{"compound": "Al2TeS2", "space_group": "I41md", "system": "at 300 K", "method": "r2SCAN+rVV10", "frequency at 50% cumulative lattice thermal conductivity [cm-1]": 32, "frequency at 90% cumulative lattice thermal conductivity [cm-1]": 170}